crystal	space group	theory	result
Sr2IrPtN	#123	r2SCAN	absorptive part of the interband relative permittivity at 0.5 eV 15; absorptive part of the interband relative permittivity at 0.75 eV 22; absorptive part of the interband relative permittivity at 1 eV 22; absorptive part of the interband relative permittivity at 1.25 eV 21; absorptive part of the interband relative permittivity at 1.5 eV 16; absorptive part of the interband relative permittivity at 2 eV 12
Y2NiIrGa4	#38	r2SCAN	absorptive part of the interband relative permittivity at 3 eV 13; absorptive part of the interband relative permittivity at 5 eV 9.1
BaMgAs2	Fmm2	r²SCAN+rVV10	absorptive part of the interband relative permittivity at 0.5 eV 10; absorptive part of the interband relative permittivity at 0.75 eV 8.7; absorptive part of the interband relative permittivity at 1 eV 7.9; absorptive part of the interband relative permittivity at 1.25 eV 7.3; absorptive part of the interband relative permittivity at 1.5 eV 7.0; absorptive part of the interband relative permittivity at 2 eV 2.9
Ba2SrLaSe4	#10	r²SCAN+rVV10	absorptive part of the interband relative permittivity at 3 eV 0.15; absorptive part of the interband relative permittivity at 5 eV 5.5
SrRuSb2	#129	r²SCAN+rVV10	absorptive part of the interband relative permittivity at 3 eV 6.4; absorptive part of the interband relative permittivity at 5 eV 9.3
CaAu6In5	C2/m	r2SCAN	absorptive part of the interband relative permittivity at 3 eV 7.9; absorptive part of the interband relative permittivity at 5 eV 4.0
La4C2N5	#12	r2SCAN	absorptive part of the interband relative permittivity at 3 eV 5.0; absorptive part of the interband relative permittivity at 5 eV 6.4
Pd9AgBi2	P4/mmm	r2SCAN	absorptive part of the interband relative permittivity at 3 eV 12; absorptive part of the interband relative permittivity at 5 eV 5.9
Ca5Ni15B4	#194	r2SCAN	absorptive part of the interband relative permittivity at 3 eV 10; absorptive part of the interband relative permittivity at 5 eV 6.5
EuAg5In	#62	r2SCAN	absorptive part of the interband relative permittivity at 3 eV 5.5; absorptive part of the interband relative permittivity at 5 eV 4.0
LuAuSi	#187	r2SCAN	absorptive part of the interband relative permittivity at 0.5 eV 1.3; absorptive part of the interband relative permittivity at 0.75 eV 2.9; absorptive part of the interband relative permittivity at 1 eV 17; absorptive part of the interband relative permittivity at 1.25 eV 43; absorptive part of the interband relative permittivity at 1.5 eV 39; absorptive part of the interband relative permittivity at 2 eV 21
BaLaMg2Rh	#123	r2SCAN	absorptive part of the interband relative permittivity at 3 eV 11; absorptive part of the interband relative permittivity at 5 eV 4.9
Hf3CP	Cmcm	r2SCAN	absorptive part of the interband relative permittivity at 3 eV 13; absorptive part of the interband relative permittivity at 5 eV 8.8
Y2CoPdAl4	Amm2	r2SCAN	absorptive part of the interband relative permittivity at 0.5 eV 51; absorptive part of the interband relative permittivity at 0.75 eV 33; absorptive part of the interband relative permittivity at 1 eV 20; absorptive part of the interband relative permittivity at 1.25 eV 22; absorptive part of the interband relative permittivity at 1.5 eV 26; absorptive part of the interband relative permittivity at 2 eV 18
ZrTi4N6	#63	r2SCAN	absorptive part of the interband relative permittivity at 0.5 eV 24; absorptive part of the interband relative permittivity at 0.75 eV 19; absorptive part of the interband relative permittivity at 1 eV 17; absorptive part of the interband relative permittivity at 1.25 eV 13; absorptive part of the interband relative permittivity at 1.5 eV 5.5; absorptive part of the interband relative permittivity at 2 eV 2.4
Ba3Zn2Sb4	#12	r²SCAN+rVV10	absorptive part of the interband relative permittivity at 0.5 eV 1.0; absorptive part of the interband relative permittivity at 0.75 eV 1.6; absorptive part of the interband relative permittivity at 1 eV 2.7; absorptive part of the interband relative permittivity at 1.25 eV 2.5; absorptive part of the interband relative permittivity at 1.5 eV 3.0; absorptive part of the interband relative permittivity at 2 eV 9.1
Nb2AuC	#166	r2SCAN	absorptive part of the interband relative permittivity at 3 eV 20; absorptive part of the interband relative permittivity at 5 eV 11
Ni2AgAl3	#123	r2SCAN	absorptive part of the interband relative permittivity at 0.5 eV 14; absorptive part of the interband relative permittivity at 0.75 eV 6.4; absorptive part of the interband relative permittivity at 1 eV 4.9; absorptive part of the interband relative permittivity at 1.25 eV 4.5; absorptive part of the interband relative permittivity at 1.5 eV 12; absorptive part of the interband relative permittivity at 2 eV 15
HfZr5Al2	Pbam	r2SCAN	absorptive part of the interband relative permittivity at 0.5 eV 72; absorptive part of the interband relative permittivity at 0.75 eV 62; absorptive part of the interband relative permittivity at 1 eV 51; absorptive part of the interband relative permittivity at 1.25 eV 39; absorptive part of the interband relative permittivity at 1.5 eV 32; absorptive part of the interband relative permittivity at 2 eV 22
Pd3AgAu2	Cmmm	r2SCAN	absorptive part of the interband relative permittivity at 0.5 eV 27; absorptive part of the interband relative permittivity at 0.75 eV 26; absorptive part of the interband relative permittivity at 1 eV 24; absorptive part of the interband relative permittivity at 1.25 eV 21; absorptive part of the interband relative permittivity at 1.5 eV 18; absorptive part of the interband relative permittivity at 2 eV 15
Ba2Al2Si3	#12	r2SCAN	absorptive part of the interband relative permittivity at 3 eV 16; absorptive part of the interband relative permittivity at 5 eV 7.5
Ca3Ga2Si2	#71	r2SCAN	absorptive part of the interband relative permittivity at 0.5 eV 6.4; absorptive part of the interband relative permittivity at 0.75 eV 5.6; absorptive part of the interband relative permittivity at 1 eV 13; absorptive part of the interband relative permittivity at 1.25 eV 12; absorptive part of the interband relative permittivity at 1.5 eV 7.4; absorptive part of the interband relative permittivity at 2 eV 13
Mg2Pd9Sn	#107	r2SCAN	absorptive part of the interband relative permittivity at 0.5 eV 85; absorptive part of the interband relative permittivity at 0.75 eV 60; absorptive part of the interband relative permittivity at 1 eV 54; absorptive part of the interband relative permittivity at 1.25 eV 38; absorptive part of the interband relative permittivity at 1.5 eV 29; absorptive part of the interband relative permittivity at 2 eV 18
Ba3Pd7Sn2	#166	r2SCAN	absorptive part of the interband relative permittivity at 0.5 eV 56; absorptive part of the interband relative permittivity at 0.75 eV 37; absorptive part of the interband relative permittivity at 1 eV 24; absorptive part of the interband relative permittivity at 1.25 eV 18; absorptive part of the interband relative permittivity at 1.5 eV 21; absorptive part of the interband relative permittivity at 2 eV 16
Mg3Pt2Al	#227	r2SCAN	absorptive part of the interband relative permittivity at 3 eV 12; absorptive part of the interband relative permittivity at 5 eV 5.4
Ca2Ni3Si2	#12	r2SCAN	absorptive part of the interband relative permittivity at 0.5 eV 62; absorptive part of the interband relative permittivity at 0.75 eV 30; absorptive part of the interband relative permittivity at 1 eV 17; absorptive part of the interband relative permittivity at 1.25 eV 17; absorptive part of the interband relative permittivity at 1.5 eV 16; absorptive part of the interband relative permittivity at 2 eV 14
Bi2AsP	R3m	r²SCAN+rVV10	absorptive part of the interband relative permittivity at 0.5 eV 0.01; absorptive part of the interband relative permittivity at 0.75 eV 2.2; absorptive part of the interband relative permittivity at 1 eV 14; absorptive part of the interband relative permittivity at 1.25 eV 17; absorptive part of the interband relative permittivity at 1.5 eV 14; absorptive part of the interband relative permittivity at 2 eV 16
Hf2WSi2	#127	r2SCAN	absorptive part of the interband relative permittivity at 3 eV 16; absorptive part of the interband relative permittivity at 5 eV 11
Sc4NiIr2	R-3m	r2SCAN	absorptive part of the interband relative permittivity at 3 eV 10; absorptive part of the interband relative permittivity at 5 eV 11
SrCu3S3	#176	r2SCAN	absorptive part of the interband relative permittivity at 3 eV 0.81; absorptive part of the interband relative permittivity at 5 eV 7.8
TbRhZn	#62	r2SCAN	absorptive part of the interband relative permittivity at 3 eV 16; absorptive part of the interband relative permittivity at 5 eV 5.6
Zr5Ge2Te	I4/mcm	r2SCAN	absorptive part of the interband relative permittivity at 3 eV 12; absorptive part of the interband relative permittivity at 5 eV 12